mTASK run on TaN [P-62m] finished: D(E) averaged from about 0.4 eV below to about 0.4 eV above E_F = 0.089 states/eV per atom